| compound | symmetry | theory | result |
|---|---|---|---|
| CaH₂P₄O₁₂ | P2₁/c | r²SCAN | mean on site force constant (Ca) 143 N/m; mean on site force constant (H) 186 N/m; mean on site force constant (P) 1048 N/m; mean on site force constant (O) 413 N/m |
| HoGaO3 | Pnma | r²SCAN | mean on site force constant (Ho) 245 N/m; mean on site force constant (Ga) 281 N/m; mean on site force constant (O) 202 N/m |
| yttrium oxide carbodiimide (Y₂O₂(CN₂)) | P3̄m1 | r²SCAN | mean on site force constant (Y) 243 N/m; mean on site force constant (C) 871 N/m; mean on site force constant (O) 194 N/m; mean on site force constant (N) 490 N/m |
| ditantalum carbide (Ta₂C) | Pnma | r²SCAN | mean on site force constant (Ta) 312 N/m; mean on site force constant (C) 301 N/m |
| RbNa₃Li₁₂Si₄O₁₆ | I4/m | r²SCAN | mean on site force constant (Rb) 59 N/m; mean on site force constant (Na) 47 N/m; mean on site force constant (Li) 85 N/m; mean on site force constant (Si) 751 N/m; mean on site force constant (O) 268 N/m |
| Ba6SrZr(BO3)6 | R-3 | r²SCAN | mean on site force constant (Ba) 103 N/m; mean on site force constant (Sr) 123 N/m; mean on site force constant (Zr) 381 N/m; mean on site force constant (B) 595 N/m; mean on site force constant (O) 283 N/m |
| Cu6SnWS8 | F-43m | r²SCAN | mean on site force constant (Cu) 76 N/m; mean on site force constant (Sn) 208 N/m; mean on site force constant (W) 470 N/m; mean on site force constant (S) 161 N/m |
| B33 titanium nickelide | - | r²SCAN | mean on site force constant (Ti) 137 N/m; mean on site force constant (Ni) 120 N/m |
| GdCu₄Ag | F4̄3m | r²SCAN | mean on site force constant (Gd) 129 N/m; mean on site force constant (Cu) 98 N/m; mean on site force constant (Ag) 64 N/m |
| M′-type samarium orthotantalate | - | r²SCAN | mean on site force constant (Sm) 227 N/m; mean on site force constant (Ta) 588 N/m; mean on site force constant (O) 228 N/m |
| Bi₅Ga₃Cl₁₂ | R3̄c | r2SCAN+rVV10 | mean on site force constant (Bi) 89 N/m; mean on site force constant (Ga) 232 N/m; mean on site force constant (Cl) 83 N/m |
| Hf2TiPt4Sb4 | I-42m | r²SCAN | mean on site force constant (Hf) 215 N/m; mean on site force constant (Ti) 171 N/m; mean on site force constant (Pt) 184 N/m; mean on site force constant (Sb) 168 N/m |